DFT results

Crystal	Space group	Case	Theory	Result
ordered ZnSnSb0.5P1.5	C2	(001) surface, terminated by a half-occupied layer of Sb, with Zn beneath	r2SCAN+rVV10	surface energy σ 0.84 J m-2
Ta6AgAu3	Amm2	-	HSE	DOS near EF (about ±0.2 eV) 0.459 states/eV per atom